Computed values

We ran HSE06 on PaTaMn2H6 [R-3m] and found that its calculated gap of one spin is 1.53 eV.
We ran HSE06 on CuMnZrS4 [Imma] and found that its calculated gap of one spin is 0.91 eV.
We ran HSE06 on Ba4LaSn3O12 [Im-3m] and found that its calculated gap of one spin is 4.87 eV.
We ran HSE06 on Ca2AlO4 [I4/mmm] and found that its calculated gap of one spin is 6.48 eV.
We ran HSE06 on BaCuVTe3 [Cmcm] and found that its calculated gap of one spin is 1.07 eV.
We ran HSE06 on Cm2SiBr2 [P-3m1] and found that its calculated gap of one spin is 1.02 eV.
When Ag3MnS4 [I-42m] is calculated with HSE06, the calculated gap of one spin is 2.59 eV.
We ran HSE06 on Mg3OsO6 [R-3] and found that its calculated gap of one spin is 2.97 eV.